{"compound": "rhombohedral Na₃N", "space_group": "R-3m", "method": "r²SCAN+rVV10", "conventional cell volume (hexagonal axes, 72 atoms) [Å³]": 2112}
{"compound": "orthorhombic SnCl₂", "space_group": "Pnma", "method": "PBE", "conventional cell volume (12 atoms) [Å³]": 370.8}
{"compound": "orthorhombic PrAgGa", "space_group": "Imm2", "method": "r2SCAN", "conventional cell volume [Å³]": 274.0, "number of atoms in the cell": 12, "volume per atom [Å³]": 22.83}
{"compound": "monoclinic Ag₂Br₃Cl₆", "space_group": "C2/c", "method": "r²SCAN+rVV10", "conventional cell volume (44 atoms) [Å³]": 1167, "volume per atom [Å³]": 26.53}
{"compound": "Mg4Nb2O9", "space_group": "P3", "method": "HSE06", "conventional cell volume (Z = 2) [Å³]": 325.7}
{"compound": "triclinic InGa₂BP₄", "space_group": "P1", "method": "PET-OMAD-S (machine-learned potential)", "conventional cell volume (Z = 2) [Å³]": 304.1}
{"compound": "delta-GaSe", "space_group": "P63mc", "method": "rVV10", "conventional cell volume (16 atoms) [Å³]": 411.1, "volume per atom [Å³]": 25.69}
{"compound": "tetragonal Mg₂CdZnSe₄", "space_group": "P-42m", "method": "SevenNet-0 (machine-learned potential)", "conventional cell volume [Å³]": 214.4, "number of atoms in the cell": 8}